DFT results

With r²SCAN, we obtain for Ni5Ga3 on c-BN(110) an interfacial energy of 3.61 J/m^2.
Calculations on Si (001) with a RhSi overlayer, with interfacial Ge with r²SCAN yield an interfacial energy of 1.36 J/m^2.